formula; space group; method; result
tetragonal K2Ag2SeTe; P4mm, tetragonal; DFT (PBE); "unit cell volume 176.4 Å³; number of formula units Z 1"
Ru3Se5F2; P21; r²SCAN+rVV10; "volume of the unit cell 1332 Å³; number of atoms in the cell 80"
triclinic Ca4ZrTi3Ge4O20; P-1, triclinic; DFT (r2SCAN); "unit cell volume 394.9 Å³; number of formula units Z 1"
cubic MgAg2Cd; Fm-3m, cubic; vdW-DF-C09; "conventional cell volume 288.5 Å³; number of atoms in the cell 16; volume per atom 18.03 Å³"
monoclinic PtNiAl2; P2_1, monoclinic; MACE-MPA-0 (machine-learned potential); "unit cell volume (Z = 2) 109.1 Å³; volume per atom 13.64 Å³"
monoclinic Re3S5Te; Cm, monoclinic; BEEF-vdW; conventional cell volume (18 atoms) 364.1 Å³
cubic Ba2RuTaO6; Fm-3m, cubic; DFT (PBEsol); "conventional cell volume (Z = 4) 520.9 Å³; volume per atom 13.02 Å³"
tetragonal ZrCo3Al2; P4/mmm, tetragonal; DFT (LDA); "volume of the unit cell 73.76 Å³; number of formula units Z 1; volume per atom 12.29 Å³"
rhombohedral TiTaC2; R3m, rhombohedral; SevenNet-0 (machine-learned potential); "volume of the conventional unit cell (hexagonal axes) 130.6 Å³; number of atoms in the cell 12; volume per atom 10.89 Å³"
cubic HfAgCu4; F-43m, cubic; r²SCAN-L; "volume of the unit cell (24 atoms) 335.0 Å³; volume per atom 13.96 Å³"
trigonal Y2Pt3CuAl2; P3m1, trigonal; r²SCAN+rVV10; unit cell volume (Z = 1) 145.9 Å³
orthorhombic Pb3TiO5; Pmmn, orthorhombic; DFT (r2SCAN); "volume of the conventional unit cell 301.5 Å³; number of formula units Z 2"
monoclinic Au3Cu7; C2/m, monoclinic; DFT (r2SCAN); "unit cell volume 267.1 Å³; number of formula units Z 2; volume per atom 13.36 Å³"
trigonal KInMo2O8; P-3m1, trigonal; DFT (PBEsol); unit cell volume (Z = 1) 214.0 Å³
triclinic Pd6Pt2Ge; P-1, triclinic; DFT (r2SCAN); "cell volume 134.5 Å³; number of formula units Z 1; volume per atom 14.94 Å³"
trigonal In2GaP3; P3m1, trigonal; DFT (PBEsol); "unit cell volume (Z = 1) 141.4 Å³; volume per atom 23.57 Å³"